Computed values

| Compound | Space group | Case | Theory | Remark | Transition level above valence band (+2/0) [eV] | Transition level below conduction band (+2/0) [eV] |
|---|---|---|---|---|---|---|
| SnGeTe2 | Pnma | Te vacancy | DD-RSH-CAM | further charges may be stable | 0.19 | 0.32 |